DFT results

Compound; Space group; Method; Result
monoclinic niobium vanadium sulfide (NbV₂S₆); C2/m, monoclinic; r2SCAN+rVV10; "energy above hull (E_hull) 56 meV/atom; cohesive energy (E_coh) 4.98 eV atom⁻¹; electronic DOS g(EF) 0.44 per eV per atom; Sommerfeld constant without mass enhancement 9.27 mJ/(mol K²); D_calc 3.76 g/cm^3"
La3MgZn8; R3m; r²SCAN; "energy above hull (E_hull) 83 meV/atom; cohesive energy (E_coh) 2.39 eV atom⁻¹; electronic DOS g(EF) 0.42 per eV per atom; Sommerfeld constant without mass enhancement 11.9 mJ/(mol K²); D_calc 6.65 g/cm^3"
monoclinic Mg-Zn-Ga compound Mg₅Zn₁₂Ga₂; C2/m, monoclinic; r²SCAN; "energy above hull (E_hull) 109 meV/atom; cohesive energy (E_coh) 1.70 eV atom⁻¹; electronic DOS g(EF) 0.27 per eV per atom; Sommerfeld constant without mass enhancement 12.0 mJ/(mol K²); D_calc 5.44 g/cm^3"
Ca2RhBi2; C2/m; r2SCAN+rVV10; "energy above hull (E_hull) 71 meV/atom; cohesive energy (E_coh) 3.80 eV atom⁻¹; electronic DOS g(EF) 0.58 per eV per atom; Sommerfeld constant without mass enhancement 6.80 mJ/(mol K²); D_calc 7.51 g/cm^3; SOC-corrected formation energy -0.699 eV atom⁻¹"
tetragonal Ni-Cu-Be compound Ni₃CuBe₂; P4/mmm, tetragonal; r²SCAN; "energy above hull (E_hull) 10 meV/atom; cohesive energy (E_coh) 4.54 eV atom⁻¹; electronic DOS g(EF) 0.32 per eV per atom; Sommerfeld constant without mass enhancement 4.56 mJ/(mol K²); D_calc 7.59 g/cm^3"
tetragonal Sr-Mg compound Sr₃Mg₄; I4/mmm, tetragonal; r²SCAN; "energy above hull (E_hull) 90 meV/atom; cohesive energy (E_coh) 1.75 eV atom⁻¹; electronic DOS g(EF) 0.72 per eV per atom; Sommerfeld constant without mass enhancement 11.83 mJ/(mol K²); D_calc 2.43 g/cm^3"
orthorhombic Hf-Ti-Mn compound HfTiMn; Amm2, orthorhombic; r²SCAN; "energy above hull (E_hull) 38 meV/atom; cohesive energy (E_coh) 4.82 eV atom⁻¹; electronic DOS g(EF) 0.99 per eV per atom; Sommerfeld constant without mass enhancement 6.99 mJ/(mol K²); D_calc 8.92 g/cm^3; SOC-corrected formation energy -0.070 eV atom⁻¹"
ScZr2ZnO; P4/mmm; r²SCAN; "energy above hull (E_hull) 135 meV/atom; cohesive energy (E_coh) 5.24 eV atom⁻¹; electronic DOS g(EF) 0.59 per eV per atom; Sommerfeld constant without mass enhancement 6.90 mJ/(mol K²); D_calc 6.08 g/cm^3"
Ti3MoAs4; P-3m1; r²SCAN; "energy above hull (E_hull) 67 meV/atom; cohesive energy (E_coh) 4.70 eV atom⁻¹; electronic DOS g(EF) 0.52 per eV per atom; Sommerfeld constant without mass enhancement 9.84 mJ/(mol K²); D_calc 6.48 g/cm^3"
orthorhombic Mg-In-Ga compound Mg₂InGa₅; Pbam, orthorhombic; r²SCAN; "energy above hull (E_hull) 92 meV/atom; cohesive energy (E_coh) 2.53 eV atom⁻¹; electronic DOS g(EF) 0.32 per eV per atom; Sommerfeld constant without mass enhancement 6.08 mJ/(mol K²); D_calc 5.61 g/cm^3"
rhombohedral Mg-Rh-In compound Mg₃Rh₄In; R-3m, rhombohedral; r²SCAN; "energy above hull (E_hull) 0.0 meV/atom; cohesive energy (E_coh) 4.20 eV atom⁻¹; electronic DOS g(EF) 0.42 per eV per atom; Sommerfeld constant without mass enhancement 8.00 mJ/(mol K²); D_calc 8.18 g/cm^3"
SrLa2As2; P4/mbm; r2SCAN+rVV10; "energy above hull (E_hull) 82 meV/atom; cohesive energy (E_coh) 4.69 eV atom⁻¹; electronic DOS g(EF) 0.37 per eV per atom; Sommerfeld constant without mass enhancement 4.40 mJ/(mol K²); D_calc 5.92 g/cm^3"